## CuAu-ordered Ga₂AsP in P4̄m2
DFT (r2SCAN) results
calculated band gap: 1.55 eV
experiment: GaP0.5As0.5 (alloy, F-43m): band gap 2.05 eV

## TaNi₄Al₃ intermetallic in R3̄m, (011̄8) slab, no spin
DFT (r2SCAN) results
WF: 4.58 eV

## InAl2N3 in Cmc21, (310) surface
r²SCAN+rVV10 results
γ_surf: 2.26 J m⁻²

## CaTiO₃/CaZr₀.₅Ti₀.₅O₃ heterojunction on CaZr₀.₅Ti₀.₅O₃(001)
a dielectric-dependent hybrid + spin-orbit coupling results
remark: this method failed a lab check: barrier for electrons
electron barrier from CaTiO₃ into CaZr₀.₅Ti₀.₅O₃: 0.647 eV

## Y₃Rh₂Ga₃ intermetallic in Cmcm
DFT (r2SCAN) results
real dielectric function ε_1(633 nm): -2.7
ε_2 at 633 nm: 17

## Cd3ZnSe4 in Amm2, +3.6% shear strain between [010] and [100]
hybrid DFT (HSE06) results
average nearest-neighbor distance: 2.567 Å
shortest Se–neighbor distance in the first coordination shell: 2.497 Å
distance from Se to its farthest first-shell neighbor: 2.675 Å

## V₂Ru intermetallic in P3̄m1
DFT-PBEsol results
lowest optical phonon frequency at Γ (imaginary shown as negative): 205.3 cm^-1

## RhInSbO₆ in P3̄1c
DFT (r2SCAN) results
free-carrier plasma frequency: 1.16 eV
√⟨v_F²⟩: 1.38 ×10⁵ m/s
figure of merit ρ_0λ: 54.2 ×10⁻¹⁶ Ω m²
lowest plasma frequency ω_p: 0.88 eV
highest plasma frequency ω_p in any direction: 1.28 eV
ρ_0λ along the best axis: 48.5 ×10⁻¹⁶ Ω m²

## pyrite-type copper disulfide
DFT (r2SCAN) results
bare Drude plasma energy: 4.41 eV
position of the lowest plasmon resonance: 1.90 eV
width of the transparency window above the plasmon: 0.00 eV
opaque-surface solar absorptance α_sol: 53 %
visible transmittance T_vis at a film thickness of 10 nm: 86 %
mean imaginary part of the interband dielectric function from 800 to 2500 nm: 8.4

## IrAsO₅ in C2/m
r²SCAN+rVV10 results
heat of formation: -0.88 eV per atom

## RuIn₃ intermetallic in P4₂/mnm, +3% biaxial strain in the (110) plane
hybrid DFT (HSE06) results
calculated smallest direct gap: 0.813 eV
energy relative to the unstrained structure: 20.46 meV atom⁻¹
mean in-plane stress σ_∥ (positive = tensile): 4.989 GPa

## DyAuPb in F-43m
DFT (r2SCAN) results
interband contribution to ε_2 at 3 eV: 14
interband contribution to ε_2 at 5 eV: 7.9

## La₃Ag₂Zn₇ intermetallic in R3̄m
DFT (r2SCAN) results
real dielectric function ε_1(633 nm): -7.1
ε_2 at 633 nm: 19

## yttrium nickel silicide (Y₂Ni₅Si₄) in Fmmm
DFT (r2SCAN) results
calculated band gap: 0.00 eV

## auric oxide in Fdd2, negative charge carriers (e⁻)
HSE06 + spin-orbit coupling results
thermopower at 900 K for a doping level of 1e+18 cm⁻³: -732 uV/K
thermopower at 900 K for a doping level of 1e+19 cm⁻³: -534 uV/K
thermopower at 900 K for a doping level of 1e+20 cm⁻³: -338 uV/K
thermopower at 900 K for a doping level of 1e+21 cm⁻³: -155 uV/K

## cesium terbium dysprosium telluride (Cs₃Tb₂DyTe₆) in C2/m
r²SCAN+rVV10 results
remark: 4f levels left out
E_hull: 2 meV atom⁻¹
ρ_calc: 5.86 g/cm^3
formation enthalpy with spin-orbit coupling: -1.653 eV per atom